{"formula": "Ti3Zn3C", "sg": "Fd-3m", "xc": "r2SCAN", "vibrational entropy (50 K) [J/(mol K)]": 9.1, "vibrational entropy (100 K) [J/(mol K)]": 46.2, "vibrational entropy (200 K) [J/(mol K)]": 122.5, "vibrational entropy (298 K) [J/(mol K)]": 179.9, "vibrational entropy (600 K) [J/(mol K)]": 292.6, "vibrational entropy (1000 K) [J/(mol K)]": 380.1}
{"formula": "Pt2In14Ga3O8F15", "sg": "R-3", "xc": "r2SCAN", "vibrational entropy (50 K) [J/(mol K)]": 164, "vibrational entropy (100 K) [J/(mol K)]": 424, "vibrational entropy (200 K) [J/(mol K)]": 882, "vibrational entropy (298 K) [J/(mol K)]": 1222, "vibrational entropy (600 K) [J/(mol K)]": 1898, "vibrational entropy (1000 K) [J/(mol K)]": 2419}
{"formula": "SrSnS3", "sg": "Pnma", "xc": "r2SCAN", "vibrational entropy (50 K) [J/(mol K)]": 16.5, "vibrational entropy (100 K) [J/(mol K)]": 52.5, "vibrational entropy (200 K) [J/(mol K)]": 115.5, "vibrational entropy (298 K) [J/(mol K)]": 160.0, "vibrational entropy (600 K) [J/(mol K)]": 243.5, "vibrational entropy (1000 K) [J/(mol K)]": 306.5}
{"formula": "boron (B)", "sg": "Pnnm", "xc": "r2SCAN", "vibrational entropy (50 K) [J/(mol K)]": 0.0, "vibrational entropy (100 K) [J/(mol K)]": 0.3, "vibrational entropy (200 K) [J/(mol K)]": 2.4, "vibrational entropy (298 K) [J/(mol K)]": 5.8, "vibrational entropy (600 K) [J/(mol K)]": 16.8, "vibrational entropy (1000 K) [J/(mol K)]": 27.7, "lab value": "B (β-rhombohedral, R-3m): standard entropy 5.9 J/(mol K) (single crystal, 298 K)"}
{"formula": "LuAgSe2", "sg": "P2_12_12_1", "xc": "r2SCAN", "vibrational entropy (50 K) [J/(mol K)]": 33.6, "vibrational entropy (100 K) [J/(mol K)]": 78.8, "vibrational entropy (200 K) [J/(mol K)]": 139.6, "vibrational entropy (298 K) [J/(mol K)]": 177.6, "vibrational entropy (600 K) [J/(mol K)]": 246.4, "vibrational entropy (1000 K) [J/(mol K)]": 297.2}
{"formula": "Rb2Hf3OF12", "sg": "R-3m", "xc": "r2SCAN", "vibrational entropy (50 K) [J/(mol K)]": 45, "vibrational entropy (100 K) [J/(mol K)]": 137, "vibrational entropy (200 K) [J/(mol K)]": 313, "vibrational entropy (298 K) [J/(mol K)]": 454, "vibrational entropy (600 K) [J/(mol K)]": 738, "vibrational entropy (1000 K) [J/(mol K)]": 961}
{"formula": "GaCr(BO3)2", "sg": "R-3", "xc": "r2SCAN+U", "vibrational entropy (50 K) [J/(mol K)]": 2, "vibrational entropy (100 K) [J/(mol K)]": 16, "vibrational entropy (200 K) [J/(mol K)]": 65, "vibrational entropy (298 K) [J/(mol K)]": 116, "vibrational entropy (600 K) [J/(mol K)]": 242, "vibrational entropy (1000 K) [J/(mol K)]": 355}
{"formula": "Mg2Si2As3P", "sg": "C2", "xc": "r2SCAN", "vibrational entropy (50 K) [J/(mol K)]": 19.2, "vibrational entropy (100 K) [J/(mol K)]": 63.2, "vibrational entropy (200 K) [J/(mol K)]": 148.0, "vibrational entropy (298 K) [J/(mol K)]": 212.8, "vibrational entropy (600 K) [J/(mol K)]": 342.4, "vibrational entropy (1000 K) [J/(mol K)]": 442.4}
{"formula": "Ni2VO3(PO4)", "sg": "Cm", "xc": "r2SCAN+U", "vibrational entropy (50 K) [J/(mol K)]": 10, "vibrational entropy (100 K) [J/(mol K)]": 44, "vibrational entropy (200 K) [J/(mol K)]": 122, "vibrational entropy (298 K) [J/(mol K)]": 190, "vibrational entropy (600 K) [J/(mol K)]": 344, "vibrational entropy (1000 K) [J/(mol K)]": 473}
{"formula": "cadmium oxide (CdO)", "sg": "R3m", "xc": "r2SCAN", "vibrational entropy (50 K) [J/(mol K)]": 9.8, "vibrational entropy (100 K) [J/(mol K)]": 22.6, "vibrational entropy (200 K) [J/(mol K)]": 43.0, "vibrational entropy (298 K) [J/(mol K)]": 59.0, "vibrational entropy (600 K) [J/(mol K)]": 90.8, "vibrational entropy (1000 K) [J/(mol K)]": 115.6, "lab value": "CdO (cubic, Fm-3m): standard entropy 55 J/(mol K)"}
{"formula": "rhombohedral CaC6", "xc": "r2SCAN", "vibrational entropy (50 K) [J/(mol K)]": 4.9, "vibrational entropy (100 K) [J/(mol K)]": 16.8, "vibrational entropy (200 K) [J/(mol K)]": 45.5, "vibrational entropy (298 K) [J/(mol K)]": 73.5, "vibrational entropy (600 K) [J/(mol K)]": 147.7, "vibrational entropy (1000 K) [J/(mol K)]": 220.5}
{"formula": "Ca2LaNbO6", "sg": "Pc", "xc": "r2SCAN", "vibrational entropy (50 K) [J/(mol K)]": 16, "vibrational entropy (100 K) [J/(mol K)]": 57, "vibrational entropy (200 K) [J/(mol K)]": 145, "vibrational entropy (298 K) [J/(mol K)]": 219, "vibrational entropy (600 K) [J/(mol K)]": 373, "vibrational entropy (1000 K) [J/(mol K)]": 496}